First-principles data

- Rb3Hg2ZnF9 [P-3m1]: r²SCAN electric field gradient (EFG) V_zz at zinc nuclei 0.31 ×10²¹ V/m², electric field gradient asymmetry η at the zinc nucleus 0.00, modulus of the zinc nuclear quadrupole coupling e²Qq/h 0.912 MHz, highest nuclear quadrupole resonance frequency of zinc 0.274 MHz
- MgTaCo2 [P4/mmm]: r²SCAN 5d orbital population per Ta atom (occupied states) 4.2, Ta 5d-band center vs. E_F (occupied states) -2.98 eV, 3d orbital population per Co atom (occupied states) 7.9, Co 3d-band center vs. E_F (occupied states) -2.19 eV
- CoCu8 (100) surface [I4/mmm], 11.3 Å film: HSE (remark: doubtful: it includes the strain energy of another functional's geometry) surface energy γ 1.54 J m⁻²
- CoPd2Al8 [C2/m]: r²SCAN position of the reflectivity dip 520 nm, R at the reflectance dip 51 %
- Li2Cu5Si4O14 [P-1]: r²SCAN E_above_hull 42 meV atom⁻¹, atomisation energy per atom 5.25 eV atom⁻¹, theoretical density 4.10 g/cm3
- BaCaPt2Sn4 [Amm2], 119Sn Mössbauer parameters: r²SCAN average Mössbauer isomer shift (IS) referenced to CaSnO3 or SnO2 2.09 mm/s
- Bi2CuO4 [P4/ncc]: r²SCAN net spin moment 0.00 Bohr magnetons per atom
- Rb3NpPu3S8 [R-3m]: r2SCAN+rVV10 depth of the other spin channel's band edge below the valence band maximum 1.85 eV, energy of the other spin channel's band edge above the conduction band minimum 0.90 eV
- As-S-Se glass (34 at.% S and 21 at.% Se, balance As): r2SCAN with HSE06's shift (remark: a learned potential made the glass) refractive index at a wavelength of 1550 nm 2.655
- RbLuNiO3 [Cmcm]: r2SCAN+U modulus of the lutetium nuclear quadrupole coupling e²Qq/h 1498 MHz, highest nuclear quadrupole resonance frequency of lutetium 297 MHz, electric field gradient (EFG) V_zz at nickel nuclei -15.0 ×10²¹ V/m², electric field gradient asymmetry η at the nickel nucleus 0.22, modulus of the nickel nuclear quadrupole coupling e²Qq/h 58.7 MHz, highest nuclear quadrupole resonance frequency of nickel 29.6 MHz
- In0.25Ga0.75As0.625Sb0.375/In0.25Ga0.75As0.4375Sb0.5625 (substrate: InAs0.5P0.5(001)): HSE06+SOC conduction-band offset (In0.25Ga0.75As0.4375Sb0.5625 minus In0.25Ga0.75As0.625Sb0.375) 0.124 eV, valence-band offset (In0.25Ga0.75As0.625Sb0.375 minus In0.25Ga0.75As0.4375Sb0.5625) -0.078 eV, computed bandgap of In0.25Ga0.75As0.625Sb0.375 0.380 eV, computed bandgap of In0.25Ga0.75As0.4375Sb0.5625 0.426 eV
- FeNi3Pt12 [P4/mmm]: r²SCAN Fe-site μ_spin magnitude (incl. SOC) 3.53 μ_B, Ni-site μ_spin magnitude (incl. SOC) 0.95 μ_B, total m_s (with SOC) 9.00 μB per formula unit
- NbVO4 [I4_1md]: r2SCAN+U shifted to the HSE06 gap static refractive index n(0) 2.41, clamped-ion dielectric permittivity ε(∞) 5.79, RI at 589 nm 2.61, static electronic birefringence 0.017, Δn at 589 nm 0.072, photon energy at which the direct absorption coefficient reaches 1 μm⁻¹ 2.44 eV
- CrCoRu2 [P4/mmm]: r²SCAN net spin moment 0.10 Bohr magnetons per atom
- CaY5S6 [C2/m]: r²SCAN ε_2^inter(0.5 eV) 74, ε_2^inter(0.75 eV) 14, ε_2^inter(1 eV) 5.0, ε_2^inter(1.25 eV) 2.5, ε_2^inter(1.5 eV) 1.6, ε_2^inter(2 eV) 1.0
- Cr4Fe2AlGa [Pmmm], 1 + 1 superlattice: SevenNet-0 (machine-learned potential) bulk modulus K 212 GPa